Computed values

Q: What does r2SCAN+rVV10 give for Bi1 K4 Se8 Y3 [#166]?
A: The formation energy per atom is -1.78 eV atom⁻¹.

Task: estimate the r2SCAN meta-GGA result for TiTaRh6 [P4/mmm].
Answer: average volume of titanium atoms by Bader partitioning 9.0 Å³, average volume of tantalum atoms by Bader partitioning 12.0 Å³ and average volume of rhodium atoms by Bader partitioning 15.4 Å³

Q: What does r2SCAN with HSE06's shift give for amorphous TaHfScOx (Ta:Hf:Sc = 68:22:10) (remark: a learned potential made the glass)?
A: The theoretical band gap energy by the Tauc method is 4.69 eV and the n(633 nm) is 2.135.

Q: What does r2SCAN meta-GGA give for Cr1 Mn3 Mo2 [#166] (+1% biaxial strain in (0001), no Poisson relaxation)?
A: The lowest Γ-point phonon frequency excluding acoustic modes (imaginary reported as negative) is 129.7 cm^-1.